DFT results

[r2SCAN meta-GGA] orthorhombic BaIrGa4 (Pmma): compression modulus = 62 GPa
[HSE06 hybrid DFT] orthorhombic CdSe (Pmmn), (100) surface plane, 4.3 Å thick film: surface energy per unit area = 0.22 J/m²